DFT results

crystal & space group & theory & result \\
\hline
Li₂PbUO₆ & R3 & r2SCAN meta-GGA & electron density-of-states effective mass 1.7 m_0; Nc at 300 K 5.5e+19 cm^-3; E_CB2 − E_CB1 0.31 eV; effective mass of holes 1.5 m_0; hole DOS mass mdh 4.4 m_0; valence band effective density of states Nv at 300 K 2.3e+20 cm^-3 \\
Cs₂HfMo₃O₁₂ & C2/c & r²SCAN shifted to the HSE06 gap & refractive index n in the crystallographic c direction at λ = 589 nm 1.84; RI at 589 nm (along b) 1.88; RI (589 nm, ⊥ bc plane) 1.90 \\
La2CSe & P63/mmc & HSE06 hybrid DFT & heat of formation -1.1 eV per atom \\
Cd₂OTe & I4̄2d & r2SCAN meta-GGA & average Cd vibrational frequency ωav 103 cm^-1; average O vibrational frequency ωav 368 cm^-1; average Te vibrational frequency ωav 105 cm^-1 \\